DFT results

PET-OMat-S (machine-learned potential) run on Fe3Ru6TiHf2C3 in C2/m, No. 12 finished: volume of the conventional unit cell = 377.5 Å³, number of formula units Z = 2, volume per atom = 12.58 Å³
r2SCAN+rVV10 run on AuS2I in C2/m, No. 12 finished: volume of the unit cell = 200.3 Å³, number of formula units Z = 2, volume per atom = 25.04 Å³
GGA-PBE run on Ba3LaAs2 in Immm finished: unit cell volume = 431.0 Å³, number of atoms in the cell = 12
r2SCAN meta-GGA run on Ta2S5 in I4/mmm, No. 139 finished: conventional cell volume = 474.6 Å³, number of atoms in the cell = 14
GGA-PBEsol run on Al3ScN4 in Pm, No. 6 finished: unit cell volume = 90.45 Å³, number of formula units Z = 1
DFT-LDA run on ordered Cd0.75Zn0.25S0.25Te0.75 in Amm2, No. 38 finished: cell volume (16 atoms) = 471.6 Å³
r2SCAN+rVV10 run on LiZnP in F-43m finished: unit-cell volume = 183.8 Å³, number of formula units Z = 4
r2SCAN meta-GGA run on K3Gd2Cu2Mo4O20 in P1 finished: unit-cell volume = 483.0 Å³, number of atoms in the cell = 31
r2SCAN meta-GGA run on LaAgNb2O7 in I-4m2 finished: conventional cell volume (Z = 2) = 324.1 Å³
r2SCAN+rVV10 run on ScNaRb2Br6 in Fm-3m, No. 225 finished: cell volume (Z = 4) = 1287 Å³
GGA-PBEsol run on MgCaC2N4 in C2/m, No. 12 finished: volume of the conventional unit cell = 200.0 Å³, number of formula units Z = 2
GGA-PBEsol run on SnSi5 in C2/m finished: cell volume (Z = 4) = 531.3 Å³
r2SCAN meta-GGA run on LiAlNb2O6 in Pmm2 finished: unit cell volume = 115.3 Å³, number of atoms in the cell = 10
CHGNet 0.3.0 (machine-learned potential) run on rock salt GaAs finished: unit cell volume = 160.5 Å³, number of formula units Z = 4
HISS run on BAl3N3P in Amm2 finished: volume of the unit cell = 174.7 Å³, number of atoms in the cell = 16
GGA-PBEsol run on Nb3Ru4Cu in I4/mmm finished: volume of the conventional unit cell = 236.0 Å³, number of atoms in the cell = 16, volume per atom = 14.75 Å³
SevenNet-0 (machine-learned potential) run on SnHfPb2O6 in I4mm, No. 107 finished: conventional cell volume = 286.5 Å³, number of formula units Z = 2
MACE-MPA-0 (machine-learned potential) run on InVO2 in R-3m, No. 166 finished: volume of the unit cell (hexagonal axes, 12 atoms) = 164.7 Å³
GGA-PBEsol run on GaAl5Ag6O12 in P-31m, No. 162 finished: unit cell volume (24 atoms) = 266.7 Å³
r2SCAN+U run on Mn2GdRaO5 in P4/mmm, No. 123 finished: unit cell volume = 121.9 Å³, number of atoms in the cell = 9
GGA-PBE run on rock salt PbSe in Fm-3m, No. 225 finished: volume of the conventional unit cell (8 atoms) = 239.8 Å³
GFN1-xTB (tight binding) run on fluorite RuO2 finished: cell volume V = 120.3 Å³, number of formula units Z = 4
DFT-LDA run on TlAgNa2Br5Cl in P1, No. 1 finished: volume of the conventional unit cell = 270.8 Å³, number of atoms in the cell = 10
HSE06 hybrid DFT run on Au4Pd6EuLa in Immm, No. 71 finished: unit cell volume (24 atoms) = 471.2 Å³